DFT results

Compound; Symmetry; System; Method; Formation energy in BEEF-vdW [eV per atom]; Spread of the formation energy over BEEF-vdW's ensemble [eV per atom]; Spread of the energy above the mixture of its competing phases [meV per atom]; Share of the ensemble in which it lies below the mixture of its competing phases [%]
orthorhombic CaY2Sb3; Immm; compare: mixture; BEEF-vdW; -1.007; 0.198; 24; 0.00